Q: What does HSE06 give for Ba3Al2Bi4 (C2/c)?
A: The calculated band gap is 0.78 eV.

Task: estimate the r2SCAN result for a CrThS3(001) slab (Pnma, orthorhombic) (2 S termination above S, from the bulk band edges).
Answer: E_vac − E_CBM 3.71 eV

Q: What does r2SCAN give for Cs2Sr2BiAsO6 (P21, monoclinic)?
A: The crystal density is 4.88 g/cm³, the energy relative to competing phases is 100 meV per atom and the crystal binding energy relative to isolated atoms is 4.29 eV atom⁻¹.

Task: estimate the r2SCAN+U result for Ca5Mn8O13 (R3m, rhombohedral).
Answer: effective DOS N_v (T = 300 K) 7.9e+19 cm^-3, energy separation to the next valence band of the same spin 0.00 eV and absolute VBM↑–VBM↓ separation 0.07 eV

Task: estimate the r2SCAN+rVV10 shifted to the HSE06 gap result for Na2BaNpCl8 (P2/m).
Answer: 589 nm refractive index for polarization 39° off the c-axis 1.72, refractive index n along [010] at λ = 589 nm 1.74 and n (λ = 589 nm, E at 40° to a) 1.77

Q: What does r2SCAN give for Hf2TiRh9 (P-3m1, trigonal)?
A: The lowest zone-center optical phonon frequency (negative if imaginary) is 88.76 cm⁻¹.

Q: What does r2SCAN+D3(BJ)-ATM give for Ra3Sr2CaSe3Te3 (Cm, monoclinic)?
A: The average ε_∞ is 5.117 and the orientationally averaged refractive index in the long-wavelength limit is 2.262.

Q: What does HSE06 + SOC give for the InxAl1−xN (x = 0.0625)/AlxGa1−xN (x = 0.8125) heterojunction, coherently strained to (0001)-oriented AlN?
A: The conduction-band offset (Al0.8125Ga0.1875N minus In0.0625Al0.9375N) is 0.092 eV, the calculated band gap E_g of In0.0625Al0.9375N is 4.974 eV and the calculated band gap E_g of Al0.8125Ga0.1875N is 5.180 eV.

Task: estimate the r2SCAN result for Na3In(PO4)2 (C2/m).
Answer: bulk/shear modulus ratio 1.81, longitudinal elastic wave velocity (v_l) 6.13 km s⁻¹, shear sound velocity 3.46 km s⁻¹, Debye-averaged speed of sound 3.85 km s⁻¹, Debye temperature T_D 502 K and lower limit of lattice thermal conductivity 1.4 W/m-K

Task: estimate the r2SCAN result for HfZrMo4 (F-43m).
Answer: imaginary dielectric function ε_2 (interband only) at 0.5 eV 26, imaginary dielectric function ε_2 (interband only) at 0.75 eV 24, imaginary dielectric function ε_2 (interband only) at 1 eV 41, imaginary dielectric function ε_2 (interband only) at 1.25 eV 44, imaginary dielectric function ε_2 (interband only) at 1.5 eV 48 and imaginary dielectric function ε_2 (interband only) at 2 eV 41

Task: estimate the PBEsol result for ordered Sn0.375Si0.125Ge0.5 (Cm, monoclinic) (+3% uniaxial strain along [001]) (remark: without LO-TO splitting).
Answer: highest-frequency Γ mode without LO–TO splitting 327 cm⁻¹

Q: What does r2SCAN+rVV10 give for hexagonal WN (0001)/β-Zr2N2S (0001)?
A: The minimum distance across the interface d_min is 2.03 Å and the interface dipole potential is 1.33 eV.